First-principles data

## AcSnSbO6 (No. 163)
r²SCAN results
quadrupole coupling size (Sb): 32.7 MHz
highest NQR line (Sb): 9.81 MHz
field gradient Vzz (O): -7.06 ×10²¹ V/m²
field gradient's asymmetry (O): 0.97
quadrupole coupling size (O): 4.37 MHz
highest NQR line (O): 1.16 MHz

## Ba2MgC6O6N6 (R-3)
r²SCAN results
quadrupole coupling size (O): 7.68 MHz
highest NQR line (O): 2.05 MHz
field gradient Vzz (N): -5.78 ×10²¹ V/m²
field gradient's asymmetry (N): 0.80
quadrupole coupling size (N): 2.85 MHz
highest NQR line (N): 2.71 MHz

## SrLa2Ni2 (No. 127)
r²SCAN results
quadrupole coupling size (La): 48.6 MHz
highest NQR line (La): 10.4 MHz
field gradient Vzz (Ni): -4.75 ×10²¹ V/m²
field gradient's asymmetry (Ni): 0.10
quadrupole coupling size (Ni): 18.6 MHz
highest NQR line (Ni): 9.33 MHz

## InSBr (indium sulfide bromide) (No. 156)
r2SCAN+rVV10 results
quadrupole coupling size (S): 9.07 MHz
highest NQR line (S): 4.54 MHz
field gradient Vzz (Br): -2.04 ×10²¹ V/m²
field gradient's asymmetry (Br): 0.00
quadrupole coupling size (Br): 15.2 MHz
highest NQR line (Br): 7.61 MHz

## Rb2CrI2Cl2 (No. 64)
r2SCAN+U+rVV10 results
quadrupole coupling size (Cr): 15.0 MHz
highest NQR line (Cr): 7.58 MHz
field gradient Vzz (I): 24.2 ×10²¹ V/m²
field gradient's asymmetry (I): 0.15
quadrupole coupling size (I): 403 MHz
highest NQR line (I): 120 MHz

## Ba2MgAg6In (No. 12)
r²SCAN results
quadrupole coupling size (Mg): 10.0 MHz
highest NQR line (Mg): 2.97 MHz
field gradient Vzz (In): 7.55 ×10²¹ V/m²
field gradient's asymmetry (In): 0.05
quadrupole coupling size (In): 141 MHz
highest NQR line (In): 23.5 MHz

## Ca2Pt7GaP3 (I-4m2)
r²SCAN results
quadrupole coupling size (Ga): 2.04 MHz
highest NQR line (Ga): 1.02 MHz

## TiTaZn4 (Pmmm)
r²SCAN results
quadrupole coupling size (Ta): 3785 MHz
highest NQR line (Ta): 811 MHz

## InSb2Te4 (No. 63)
r2SCAN+rVV10 results
quadrupole coupling size (Sb): 61.7 MHz
highest NQR line (Sb): 18.5 MHz

## Ca2Pt4ZnAl3 (No. 115)
r²SCAN results
quadrupole coupling size (Zn): 2.98 MHz
highest NQR line (Zn): 0.895 MHz

## Mg2Nb2Ir3 (No. 166)
r²SCAN results
quadrupole coupling size (Nb): 86.7 MHz
highest NQR line (Nb): 14.4 MHz

## NbIn (No. 11)
r²SCAN results
quadrupole coupling size (In): 169 MHz
highest NQR line (In): 27.7 MHz

## Na2Ga2Te3Se (C2)
r2SCAN+rVV10 results
quadrupole coupling size (Ga): 13.3 MHz
highest NQR line (Ga): 6.64 MHz
field gradient Vzz (Se): -23.5 ×10²¹ V/m²
field gradient's asymmetry (Se): 0.81

## Sr2Pd4Ga3Bi (No. 115)
r²SCAN results
quadrupole coupling size (Bi): 375 MHz
highest NQR line (Bi): 62.6 MHz

## LaCuOSe (lanthanum copper oxyselenide) (No. 129)
r²SCAN results
quadrupole coupling size (Cu): 0.883 MHz
highest NQR line (Cu): 0.442 MHz
field gradient Vzz (O): 0.67 ×10²¹ V/m²
field gradient's asymmetry (O): 0.00
quadrupole coupling size (O): 0.412 MHz
highest NQR line (O): 0.124 MHz

## CaHf2Pd9 (No. 123)
r²SCAN results
quadrupole coupling size (Hf): 56.9 MHz
highest NQR line (Hf): 12.2 MHz

## MnAl2TiO6 (No. 146)
r2SCAN+U results
quadrupole coupling size (Ti): 22.0 MHz
highest NQR line (Ti): 4.72 MHz

## InSbSe3 (No. 36)
r2SCAN+rVV10 results
quadrupole coupling size (Sb): 65.6 MHz
highest NQR line (Sb): 19.3 MHz

## Ba2CuAu6In (No. 12)
r²SCAN results
quadrupole coupling size (Cu): 19.9 MHz
highest NQR line (Cu): 10.5 MHz
field gradient Vzz (In): 10.4 ×10²¹ V/m²
field gradient's asymmetry (In): 0.74
quadrupole coupling size (In): 194 MHz
highest NQR line (In): 30.8 MHz

## Hf2TiNbC4 (No. 10)
r²SCAN results
quadrupole coupling size (Nb): 11.9 MHz
highest NQR line (Nb): 1.82 MHz

## Zr2VRh (P4/mmm)
r²SCAN results
quadrupole coupling size (V): 3.61 MHz
highest NQR line (V): 0.774 MHz
field gradient Vzz (Rh): -8.34 ×10²¹ V/m²
field gradient's asymmetry (Rh): 0.00

## Ca2Cu2Sn (No. 15)
r²SCAN results
quadrupole coupling size (Cu): 40.7 MHz
highest NQR line (Cu): 20.4 MHz
field gradient Vzz (Sn): -1.08 ×10²¹ V/m²
field gradient's asymmetry (Sn): 0.28

## Sr6MgAl (No. 139)
r²SCAN results
quadrupole coupling size (Al): 1.36 MHz
highest NQR line (Al): 0.407 MHz

## CaPdAu2 (No. 123)
r²SCAN results
quadrupole coupling size (Pd): 87.5 MHz
highest NQR line (Pd): 26.3 MHz

## Ba2CrNpS6 (No. 12)
r²SCAN results
quadrupole coupling size (Cr): 4.10 MHz
highest NQR line (Cr): 2.06 MHz

## Na3Mg2MoO6 (C2/m)
r2SCAN+U results
quadrupole coupling size (Mo): 3.66 MHz
highest NQR line (Mo): 1.08 MHz

## Cr2Ta2O11 (No. 166)
r2SCAN+rVV10 results
quadrupole coupling size (Ta): 279 MHz
highest NQR line (Ta): 59.8 MHz

## Ca2Au6GeSi (Pmmn)
r²SCAN results
quadrupole coupling size (Ge): 19.5 MHz
highest NQR line (Ge): 3.24 MHz
field gradient Vzz (Si): 0.48 ×10²¹ V/m²

## NaTmGeO4 (No. 62)
r²SCAN results
quadrupole coupling size (Ge): 29.3 MHz
highest NQR line (Ge): 4.53 MHz

## CuGaTiSe3 (No. 63)
r²SCAN results
quadrupole coupling size (Cu): 1.55 MHz
highest NQR line (Cu): 0.780 MHz
field gradient Vzz (Ti): 2.05 ×10²¹ V/m²
field gradient's asymmetry (Ti): 0.93
quadrupole coupling size (Ti): 12.2 MHz
highest NQR line (Ti): 2.38 MHz

## TlZnCrCl6 (No. 149)
r2SCAN+U+rVV10 results
quadrupole coupling size (Cl): 21.5 MHz
highest NQR line (Cl): 11.7 MHz

## Sc2Ni2Al (No. 71)
r²SCAN results
quadrupole coupling size (Ni): 20.4 MHz
highest NQR line (Ni): 10.2 MHz
field gradient Vzz (Al): 3.25 ×10²¹ V/m²
field gradient's asymmetry (Al): 0.48
quadrupole coupling size (Al): 11.5 MHz
highest NQR line (Al): 3.31 MHz